Simulation summary

[HSE06] YScGe2 [Amm2]: conventional cell volume = 167.2 Å³, number of formula units Z = 2, volume per atom = 20.89 Å³
[GGA-PBEsol] ζ-Nb4C3: conventional cell volume (hexagonal axes) = 256.3 Å³, number of atoms in the cell = 21
[r²SCAN] Co23Rh24PdAs24 [Pm]: conventional cell volume (72 atoms) = 937.4 Å³
[SevenNet-l3i5+D3(BJ) (machine-learned potential)] cubic BiLuSrBaO6 [F-43m]: conventional cell volume = 614.4 Å³, number of atoms in the cell = 40
[rev-vdW-DF2] orthorhombic SNF3 [Pnma] (remark: doubtful: two programs disagree under rev-vdW-DF2): conventional cell volume (20 atoms) = 312.3 Å³
[r²SCAN] rhombohedral Pd2Ru5 [R-3m]: conventional cell volume (hexagonal axes) = 292.3 Å³, number of formula units Z = 3, volume per atom = 13.92 Å³
[r²SCAN] orthorhombic AlPtCa [Pbcm]: conventional cell volume (Z = 4) = 249.4 Å³
[HSE12+SOC] orthorhombic AuMgSrSi2 [F222]: conventional cell volume = 406.2 Å³, number of atoms in the cell = 20